Simulation summary

Within r²SCAN+U, CuCo₃(PO₄)₄ (Pm) (at a temperature of 600 K) is found to have a cubic anharmonic force as a percentage of the harmonic force at classical thermal displacements of 20, a 100 × τ_4ph⁻¹/τ_total⁻¹ for heat-carrying modes of 25 and a percentage of lattice thermal conductivity from wave-like tunnelling of 32.
Within r2SCAN, Ag₂CdSiSeS₃ (Cm) (at a temperature of 300 K) is found to have a cubic anharmonic force as a percentage of the harmonic force at classical thermal displacements of 22, a 100 × τ_4ph⁻¹/τ_total⁻¹ for heat-carrying modes of 29 and a percentage of lattice thermal conductivity from wave-like tunnelling of 24.
Within r²SCAN+U, CoIn2GeO6 (R3) (at 300 K) is found to have a cubic anharmonic force as a percentage of the harmonic force at classical thermal displacements of 14, a 100 × τ_4ph⁻¹/τ_total⁻¹ for heat-carrying modes of 4 and a percentage of lattice thermal conductivity from wave-like tunnelling of 3.
Within r2SCAN, SnGe2Si (I-42d) (at 600 K) is found to have a cubic anharmonic force as a percentage of the harmonic force at classical thermal displacements of 21, a 100 × τ_4ph⁻¹/τ_total⁻¹ for heat-carrying modes of 18 and a percentage of lattice thermal conductivity from wave-like tunnelling of 1.
Within r²SCAN+rVV10, CuBe₂GaTe₄ (I4̄2m) (at a temperature of 600 K) is found to have a cubic anharmonic force as a percentage of the harmonic force at classical thermal displacements of 26, a 100 × τ_4ph⁻¹/τ_total⁻¹ for heat-carrying modes of 20 and a percentage of lattice thermal conductivity from wave-like tunnelling of 1.
Within r²SCAN+U, Fe2GeO4 (I41/a) (at 600 K) is found to have a cubic anharmonic force as a percentage of the harmonic force at classical thermal displacements of 25, a 100 × τ_4ph⁻¹/τ_total⁻¹ for heat-carrying modes of 7 and a percentage of lattice thermal conductivity from wave-like tunnelling of 12.
Within r2SCAN, C54 titanium disilicide (at a temperature of 300 K) is found to have a cubic anharmonic force as a percentage of the harmonic force at classical thermal displacements of 14, a 100 × τ_4ph⁻¹/τ_total⁻¹ for heat-carrying modes of 15 and a percentage of lattice thermal conductivity from wave-like tunnelling of 1.
Within r²SCAN+U+rVV10, rubidium cobalt trichloride (RbCoCl₃) (P6₃/mmc) (at a temperature of 300 K) is found to have a cubic anharmonic force as a percentage of the harmonic force at classical thermal displacements of 26, a 100 × τ_4ph⁻¹/τ_total⁻¹ for heat-carrying modes of 20 and a percentage of lattice thermal conductivity from wave-like tunnelling of 15.